DFT results

In the lab, unstrained SiC (3C (β), F-43m) shows a Poisson's ratio of 0.14. In the lab, unstrained SiC (3C, F-43m) shows a Debye temperature of 1200 K. In the lab, unstrained SiC (cubic, F-43m) shows a longitudinal speed of sound of 11.2 km/s. In the lab, unstrained SiC (phase not stated) shows a transverse speed of sound of 7485 m/s (ceramic). At the GGA-PBEsol level, 3C-SiC (space group F4̄3m) (-1% axial strain in the [001] direction) shows a Hill-averaged Poisson ratio of 0.174, a polycrystalline P-wave velocity of 12.13 km/s, an isotropic aggregate VS of 7.620 km/s and a Debye characteristic temperature from elastic data of 1149 K.